Computed values

* AlGaN₂(100) [Pmc2₁] [wurtzite (11-20)]/AlGaAs₂(112) [P4̄m2] [zincblende (110)] stack: r2SCAN+rVV10 work of separation W_sep 1.26 J m-2, minimum interfacial distance 1.90 angstrom, interface dipole (ID) -0.126 eV
* LaCd(111) [Pm3̄m]/Ga₂O₃(011̄2) [R3̄c] stack: r2SCAN+rVV10 (remark: this method failed a lab check: work of separation) work of separation W_sep 2.52 J m-2
* Ti₂GaN(0001) [P6₃/mmc]/ZnSe(111)A [F4̄3m] stack: r2SCAN+rVV10 (remark: this method failed a lab check: work of separation) work of separation W_sep 2.40 J m-2
* RuAl(110) on SrF2(111) (fluorite structure): r2SCAN+rVV10 (remark: this method failed a lab check: a work of adhesion's change between two substrates) work of separation W_sep 0.51 J m-2, work of adhesion W_ad (at most 2γ_metal) 0.51 J m-2, Young's contact angle 144 degrees
* I4/mcm Mo5Ge3(101) on P63/mmc Tm(0001): r2SCAN+rVV10 work of separation W_sep 3.46 J m-2, minimum interfacial distance 2.74 angstrom, work function of the film minus that of the substrate 1.05 eV
* Rb₂PtC₂(112̄0) [P3̄m1]/Al₂O₃(011̄2) [R3̄c] stack: r2SCAN+rVV10 work of separation W_sep 0.838 J m-2, minimum interfacial distance 2.53 angstrom, interface dipole (ID) -1.96 eV
* Fm-3m SrO(100) on R-3m CdCN2(01-12), fit 2: r2SCAN+rVV10 work of separation W_sep 0.861 J m-2, minimum interfacial distance 2.30 angstrom, interface dipole (ID) -1.43 eV
* Na₃P(101̄1) [P6₃/mmc]/CuGaS₂(101) [I4̄2d] stack: r2SCAN+rVV10 work of separation W_sep 1.11 J m-2, minimum interfacial distance 2.09 angstrom, interface dipole (ID) -1.88 eV
* RuAl(110)/orthorhombic perovskite-type SrHfO₃(001) stack: r2SCAN+rVV10 (remark: this method failed a lab check: a work of adhesion's change between two substrates) work of separation W_sep 1.47 J m-2, work of adhesion W_ad (at most 2γ_metal) 1.47 J m-2, Young's contact angle 117 degrees
* Pnma InSbS3(001) on P-3m1 Tm2O2S(01-11): r2SCAN+rVV10 work of separation W_sep 0.39 J m-2, minimum interfacial distance 2.18 angstrom, interface dipole (ID) 0.47 eV
* CdSe(110) [F4̄3m]/InGaAs₂(100) [P4̄m2] [zincblende (110)] stack, lattice match 3: r2SCAN+rVV10 work of separation W_sep 0.504 J m-2, minimum interfacial distance 2.44 angstrom, interface dipole (ID) 0.143 eV
* YP(100) [Fm3̄m]/AlInP₂(001) [P4̄m2] [zincblende (100)] stack: r2SCAN+rVV10 (remark: this method failed a lab check: work of separation) work of separation W_sep 1.25 J m-2
* Cmce Ga(111) on Imm2 Cu2GeTe3(010): r2SCAN+rVV10 work of separation W_sep 0.904 J m-2, minimum interfacial distance 2.47 angstrom, work function of the film minus that of the substrate -0.309 eV
* InSb(110) [F4̄3m]/RuGe(110) [P2₁3] stack: r2SCAN+rVV10 work of separation W_sep 1.83 J m-2, minimum interfacial distance 2.66 angstrom, interface dipole (ID) -0.744 eV
* Pm-3m TmMg(100) on F-43m SiGe(110): r2SCAN+rVV10 (remark: this method failed a lab check: work of separation) work of separation W_sep 3.00 J m-2
* IrO₂(100) [P4₂/mnm]/TiO₂(101) [I4₁/amd] stack: r2SCAN+rVV10 (remark: this method failed a lab check: work of separation) work of separation W_sep 1.11 J m-2